Simulation summary

Task: estimate the DFT (r2SCAN) result for LiAlSe₂ (lithium aluminum selenide) [Pna2₁].
Answer: modulus of rigidity 20 GPa and Young's modulus (Y) 51 GPa

Q: What does DFT (r2SCAN) give for Co4Ga [R-3m]?
A: The incompressibility is 180 GPa.

Task: estimate the r²SCAN+rVV10 with HSE06 band edges result for a film of orthorhombic BaTiO₃(100) on tetragonal MgGeAs₂(100).
Answer: valence band offset of the film with respect to the substrate -2.70 eV and conduction band offset of the film with respect to the substrate -0.70 eV

Q: What does hybrid DFT (HSE06) give for BaV₂SiO₈ [P3̄]?
A: The calculated energy band gap is 4.86 eV.

Q: What does r²SCAN+rVV10 with HSE06 band edges give for a Hᵢ center in CdZn₃Te₄ [P4̄3m] (in the growth that favours it most)?
A: The formation energy (EF = Eg/2) is 2.23 eV.

Task: estimate the phonons alone in r²SCAN, at 300 K result for DyCu₂Si₂ [I4/mmm].
Answer: electron mean free path λ at 300 K (r2SCAN) 17.5 nm

Q: What does r²SCAN with HSE06 band edges give for a VSb₂ contact on GaN(0001) (remark: this method failed its lab check)?
A: The n-type Schottky barrier height is 0.78 eV and the p-type Schottky barrier height is 2.37 eV.

Task: estimate the DFT (r2SCAN) result for Ba₂Mg₆ZnAl [R3̄m].
Answer: CIE 1976 lightness 85, a* 1, CIE 1976 b* coordinate 0.00 and CIELAB chroma 1

Q: What does DFT (r2SCAN) give for Mg2Pt [I4/mcm]?
A: The average linear CTE at 1000 K is 13.0 ppm/°C.

Q: What does DFT (r2SCAN) give for YbRuB₄ [Pbam]?
A: The modulus of rigidity is 188 GPa, the Young's modulus (Y) is 440 GPa, the ν is 0.17, the density ρ is 8.88 g/cm3, the modulus of hydrostatic compression is 222 GPa and the universal anisotropy index (5G_V/GR + KV/KR − 6) is 0.04.

Task: estimate the DFT (r2SCAN) result for HfV₂N [P4/nmm].
Answer: electronic DOS in a window of about ±0.2 eV centered on the Fermi energy 0.820 states/eV per atom

Task: estimate the r²SCAN+rVV10 result for AuAlO₂ [P4₂/mmc].
Answer: magnetization M 0.00 μB per atom